chalcopyrite MgSiAs2 (I-42d) | HSE06 | complexity factor of the holes in HSE06: 0.9 | hole mass in HSE06, in the lightest direction: 0.24 mₑ | hole mass in HSE06, in the heaviest direction: 0.51 mₑ | least vertical distance from the holes' band to the next, near its edge, in HSE06: 0.23 eV | assured complexity factor of the holes in HSE06: 0.9 | assured density-of-states mass of the holes in HSE06: 0.35 mₑ
tetragonal K₆NaMg₇H₈F₁₃ (P4mm, #99) | HSE06 | complexity factor of the holes in HSE06: 1.1 | hole mass in HSE06, in the lightest direction: 0.62 mₑ | least vertical distance from the holes' band to the next, near its edge, in HSE06: 0.22 eV | assured complexity factor of the holes in HSE06: 1.1 | assured density-of-states mass of the holes in HSE06: 0.96 mₑ
hexagonal PaNb₃O₁₀ (P6/mmm, #191) | HSE06 | complexity factor of the holes in HSE06: 1.9 | hole mass in HSE06, in the lightest direction: 1.37 mₑ | hole mass in HSE06, in the heaviest direction: 3.52 mₑ | least vertical distance from the holes' band to the next, near its edge, in HSE06: 0.01 eV | assured complexity factor of the holes in HSE06: 1.9 | assured density-of-states mass of the holes in HSE06: 3.60 mₑ